| crystal | symmetry | system | functional | result |
|---|---|---|---|---|
| Mn2CoZn | P4mm | - | r²SCAN | imaginary part of the dielectric constant due to interband transitions at 3 eV 22; imaginary part of the dielectric constant due to interband transitions at 5 eV 7.9 |
| MnV(PO4)2F2 | P-1 | at 600 K | r²SCAN+U | median v_g of heat-carrying phonons along the direction of lowest κ 1.9 km s⁻¹; τ_median of heat carriers along the axis of smallest κ 2.4 ps |
| Si2(CN2)N2 | Aea2 | Ti atom occupying a C lattice site (Ti_{C}) | DD-RSH-CAM | zero-phonon energy for electron capture at a centre of charge +1 4.88 eV; structural relaxation energy after a defect of charge +1 captures an electron 1.26 eV; average phonon energy for electron capture in charge state +1 72 meV; classical ΔE_b for nonradiative electron capture at charge +1 2.62 eV; vertical emission energy for radiative electron capture by the +1 state 3.63 eV; luminescence band width at 300 K for capture of an electron by the defect with charge +1 0.75 eV |
| SrMgPdSn2 | P4/nmm | - | r²SCAN | Sr 4d contribution to N(E_F) in states per eV per Sr atom 0.30; Pd 4d contribution to N(E_F) in states per eV per Pd atom 0.26; Sn 5s contribution to N(E_F) in states per eV per Sn atom 0.067; Sn 5p contribution to N(E_F) in states per eV per Sn atom 0.55 |
| Na4LiFeF8 | Cmmm | - | r²SCAN+U | N_V (300 K) 7.2e+20 per cm³; energy offset ΔE to the next same-spin valence band 0.21 eV; energy separation between the spin-up and spin-down valence-band maxima 0.70 eV |
| MgZnSn2As4 | I-4 | at 600 K | r²SCAN+rVV10 | lattice thermal conductivity 5.5 W/mK; lattice contribution to thermal conductivity in the isotopically pure limit 5.5 W/mK; lattice thermal conductivity at a grain size of 100 nm 2.9 W/mK; lattice thermal diffusivity α_L 3.5 mm²/s; ρc_v 1.56 MJ/(m³ K); anharmonic linewidth/frequency (heat-capacity-weighted, %) 2.1 |
| Rb2BO3 | P63/mmc | - | r²SCAN | B-site V_zz 2.67 ×10²¹ V/m²; asymmetry parameter η of the B EFG tensor 0.00; B quadrupolar coupling magnitude 2.62 MHz; position of the highest-frequency peak in the boron NQR spectrum 1.31 MHz; O-site V_zz 5.64 ×10²¹ V/m²; asymmetry parameter η of the O EFG tensor 0.76 |
| Sr2TiMoO6 | C2/m | - | r²SCAN+U | Sr-site V_zz -3.54 ×10²¹ V/m²; asymmetry parameter η of the Sr EFG tensor 0.42; Sr quadrupolar coupling magnitude 26.1 MHz; position of the highest-frequency peak in the strontium NQR spectrum 4.29 MHz; Ti-site V_zz -2.10 ×10²¹ V/m²; asymmetry parameter η of the Ti EFG tensor 0.18 |
| Sr5Al5Ge | P-6m2 | - | r²SCAN | bulk modulus 39 GPa |
| ScGe deposited on Ge (001) | - | - | r²SCAN with HSE06 band edges | electron Schottky barrier 0.42 eV; hole Schottky barrier 0.24 eV |
| MgNi5Al6 | Cmmm | - | r²SCAN | ε_1 at 633 nm 3.2; imaginary part of the dielectric constant at a wavelength of 633 nm 18 |
| PtGeTe | P213 | at 600 K | r²SCAN | phonon frequency below which 50% of the heat is carried for a grain size of 100 nm 63 1/cm; phonon frequency below which 90% of the heat is carried for a grain size of 100 nm 113 1/cm |